{"compound": "Ca6PtAg", "space_group": "Amm2", "method": "TM", "near-Fermi-level density of states (DOS, window half-width ≈ 0.2 eV) [states/eV per atom]": 0.772}
{"compound": "post-perovskite MgGeO3", "space_group": "Cmcm", "method": "DFT (r2SCAN)", "shear elastic modulus [GPa]": 76, "tensile modulus [GPa]": 201}
{"compound": "Ti2VSi2 (100) surface", "space_group": "P4/mbm", "system": "12.9 Å slab", "method": "DFT (PBEsol)", "near-Fermi-level density of states (DOS, window half-width ≈ 0.2 eV) [states/eV per atom]": 0.692, "spin polarization near EF [%]": -7.78, "largest local spin magnetic moment μ_spin [Bohr magnetons]": 1.006}
{"compound": "praseodymium bromide", "space_group": "P63/m", "method": "r²SCAN+rVV10 and r²SCAN", "Frohlich constant for electrons": 3.09, "electron polaron stabilization energy [meV]": 73, "electron effective mass including polaronic renormalisation [m_e]": 2.2, "effective LO phonon energy ħω_LO [meV]": 23}
{"compound": "AgHgAsS3", "space_group": "Cc", "method": "DFT (r2SCAN)", "mean on-site interatomic force constant (IFC) for Ag [N/m]": 44, "mean on-site interatomic force constant (IFC) for Hg [N/m]": 74, "mean on-site interatomic force constant (IFC) for As [N/m]": 176, "mean on-site interatomic force constant (IFC) for S [N/m]": 116}
{"compound": "Ca2AgInSe4", "space_group": "I-42m", "method": "DFT (PBEsol)", "softest optical mode frequency at q = 0 (negative if unstable) [cm^-1]": 33.53, "relative permittivity εr (electronic contribution, averaged over directions)": 5.959, "directionally averaged long-wavelength refractive index": 2.441}
{"compound": "Ti2NbO6", "space_group": "I41/amd", "system": "double counting: following, bands: r2scan, kelvin: 600, wavelength: 633", "method": "r²SCAN+DMFT at 600 K with no U on the anions, paramagnetic, from the conductivity under 0.5 eV", "DMFT plasma energy from the partial conductivity sum rule with a cutoff of 0.5 eV [eV]": 2.40}
{"compound": "La2CdAsP3", "space_group": "P21", "method": "DFT (r2SCAN)", "bulk modulus B0 [GPa]": 68}
{"compound": "LaHfGe", "space_group": "P4/nmm", "method": "PET-OMat-S (machine-learned potential)", "formation enthalpy [eV atom⁻¹]": -0.6}
{"compound": "Rh2Cu2Zn3", "space_group": "R-3m", "method": "DFT (r2SCAN)", "CIE 1976 lightness": 80, "a* value": -1, "color parameter b*": 4, "C* value in CIELAB color space": 4}
{"compound": "Ba2HfP2N6", "space_group": "R-3m", "method": "hybrid DFT (HSE06)", "computed electronic band gap [eV]": 2.3}
{"compound": "sulvanite copper niobium sulfide", "space_group": "P-43m", "system": "electrons in the conduction band", "method": "HSE06 + SOC", "absolute Seebeck coefficient S(T = 300 K) at doping level N = 1e+18 cm⁻³ [uV/K]": -614, "absolute Seebeck coefficient S(T = 300 K) at doping level N = 1e+19 cm⁻³ [uV/K]": -417, "absolute Seebeck coefficient S(T = 300 K) at doping level N = 1e+20 cm⁻³ [uV/K]": -225, "absolute Seebeck coefficient S(T = 300 K) at doping level N = 1e+21 cm⁻³ [uV/K]": -76}
{"compound": "Cu2MgSiSeS3", "space_group": "Cm", "system": "phosphorus dopant on a silicon site (P_Si)", "method": "hybrid DFT (HSE06)", "remark": "further charges may be stable", "(1+/1-) charge transition level above the VBM [eV]": 1.61, "(1+/1-) charge transition level below the CBM [eV]": 1.07, "(1-/2-) charge transition level above the VBM [eV]": 2.49, "(1-/2-) charge transition level below the CBM [eV]": 0.20, "(2-/3-) charge transition level above the VBM [eV]": 2.51, "(2-/3-) charge transition level below the CBM [eV]": 0.18}
{"compound": "Cu2PS4", "space_group": "I-42m", "method": "DFT (PBEsol)", "softest optical mode frequency at q = 0 (negative if unstable) [cm^-1]": 96.98}
{"compound": "D023 Cu3Zn", "method": "DFT (r2SCAN)", "intraband plasma frequency [eV]": 7.98, "root-mean-square Fermi velocity [×10⁵ m/s]": 11.2, "ρ·λ [×10⁻¹⁶ Ω m²]": 8.91, "min. plasma freq. [eV]": 7.26, "highest plasma frequency ωp in any direction [eV]": 8.32, "ρλ along the most favorable axis [×10⁻¹⁶ Ω m²]": 8.21}
{"compound": "Cu2ZnSiTeSe3", "space_group": "Cm", "method": "DFT (r2SCAN)", "highest polar longitudinal optical phonon frequency [cm^-1]": 401}